Simulation summary

formula, space group, method, result
NiRhBi4, P21/c, r2SCAN+rVV10, unit-cell volume 283.1 Å³; number of formula units Z 2
W6Mo3Cr3C2N10, Cm, DFT (PBEsol), unit-cell volume 454.6 Å³; number of atoms in the cell 48; volume per atom 9.470 Å³
GeH3Cl, Cmc21, HSE06+D3, unit-cell volume (Z = 4) 340.4 Å³
Ni2AsI, P-6m2, PET-OMat-S (machine-learned potential), unit-cell volume 71.48 Å³; number of formula units Z 1